Simulation summary

- C13H10ClN3OS (space group P-1): r2SCAN+rVV10 shifted to the HSE06 gap direct optical absorption onset E$_{onset}$ at 1 μm⁻¹ 3.80 eV, theoretical onset energy in excess of the band gap E$_g$ 0.08 eV, direct optical absorption onset E$_{onset}$ at 10 μm⁻¹ 4.14 eV, 589 nm absorption coefficient due to k-conserving transitions 0.00 per μm, ideal solar cell efficiency η (thickness L = 0.5 μm, direct absorption) 0.3 %
- C$_5$H$_9$N$_3$O$_2$ (space group P2$_1$/c): r2SCAN+rVV10 shifted to the HSE06 gap direct optical absorption onset E$_{onset}$ at 1 μm⁻¹ 5.69 eV, theoretical onset energy in excess of the band gap E$_g$ 0.04 eV, direct optical absorption onset E$_{onset}$ at 10 μm⁻¹ 5.75 eV, 589 nm absorption coefficient due to k-conserving transitions 0.00 per μm, ideal solar cell efficiency η (thickness L = 0.5 μm, direct absorption) 0.0 %